{"compound": "tetragonal AuCCoY₂", "space_group": "P4/mmm", "method": "r2SCAN meta-GGA", "Co–C nearest-neighbor distance [Å]": 1.82, "Y–C nearest-neighbor distance [Å]": 2.50, "Y–Au nearest-neighbor distance [Å]": 3.09}
{"compound": "tetragonal AuCu₂Pt", "space_group": "P4/mmm", "method": "r2SCAN meta-GGA", "Vzz at the Cu nucleus [×10²¹ V/m²]": 1.46, "EFG asymmetry parameter η at the Cu site": 0.44, "magnitude of e²qQ/h at the Cu site [MHz]": 7.78, "position of the highest-frequency peak in the copper NQR spectrum [MHz]": 4.01}
{"compound": "SrMnF4", "space_group": "I41/a", "system": "(112) surface, ending in F over 2 F, from the bulk band edges", "method": "HSE06 hybrid DFT", "valence band maximum below the vacuum level [eV]": 7.1}
{"compound": "CuSnF6", "space_group": "C2/c", "method": "r2SCAN meta-GGA", "rms vibrational amplitude of copper along a single axis at T = 0 K [Å]": 0.044, "rms vibrational amplitude of tin along a single axis at T = 0 K [Å]": 0.035, "rms vibrational amplitude of fluorine along a single axis at T = 0 K [Å]": 0.065}
{"compound": "cubic CuNi₄S₈", "space_group": "F-43m", "method": "r²SCAN, harmonic", "maximum phonon frequency (r2SCAN) [cm^-1]": 405, "lowest cell-doubling phonon frequency (r2SCAN, negative if imaginary) [cm^-1]": 67, "ratio of the frequencies just above and just below the lowest phonon gap in r2SCAN (1 for a gapless spectrum)": 1.05, "CV per unit volume at 298 K (r²SCAN, harmonic) [MJ/(m³·K)]": 2.216}
{"compound": "triclinic C₁₈H₁₄AuCl₂PS", "space_group": "P-1", "method": "r²SCAN+rVV10 shifted to the HSE06 gap", "long-wavelength refractive index": 1.92, "high-frequency dielectric constant": 3.67, "real part of the complex refractive index at 589 nm": 1.99, "double refraction at long wavelengths": 0.205, "birefringence at a wavelength of 589 nm": 0.241, "Abbe coefficient": 18}
{"compound": "rhombohedral EuIrO₆Sr₃", "space_group": "R-3c", "method": "r2SCAN meta-GGA", "magnitude of e²qQ/h at the O site [MHz]": 5.44, "position of the highest-frequency peak in the oxygen NQR spectrum [MHz]": 1.62}
{"compound": "trigonal AsGe₂Pd₆", "space_group": "P31m", "system": "Si_Ge center, 1 out of 12", "method": "r²SCAN+rVV10", "remark": "doubtful: it includes the strain energy of another functional's geometry", "substitutional energy [eV]": -0.3}